First-principles data

r2SCAN predicts that hexagonal intermetallic ZrZn3 (P63/mmc) has an interband ε2 (0.5 eV) of 36, an interband ε2 (0.75 eV) of 29, an interband ε2 (1 eV) of 37, an interband ε2 (1.25 eV) of 31, an interband ε2 (1.5 eV) of 23 and an interband ε2 (2 eV) of 16.
r2SCAN gives monoclinic La2C2Se (C2/c) an interband ε2 (0.5 eV) of 61, an interband ε2 (0.75 eV) of 14, an interband ε2 (1 eV) of 11, an interband ε2 (1.25 eV) of 11, an interband ε2 (1.5 eV) of 12 and an interband ε2 (2 eV) of 7.7.